Computed values

Bi7SbS12 in Pm, no. 6 by PBEsol+D3(BJ) -> conduction-band effective mass 0.37 mₑ
C11H12O2 in P-1, no. 2 by r²SCAN+rVV10 -> conduction-band effective mass 3.90 mₑ
Ba3P2S8 (barium orthothiophosphate) in P2_1/c, no. 14 by r²SCAN+rVV10 -> conduction-band effective mass 0.61 mₑ
Mg2CdHgZn4Te8 in Amm2 by SG4 -> conduction-band effective mass 0.09 mₑ